Simulation summary

1. ordered Hf₀.₂₅Zr₀.₇₅Mn₂ in R3m, no. 160: r²SCAN nearest neighbours (Mn–Mn) 2.57 Å, nearest neighbours (Hf–Mn) 3.02 Å, nearest neighbours (Zr–Mn) 3.03 Å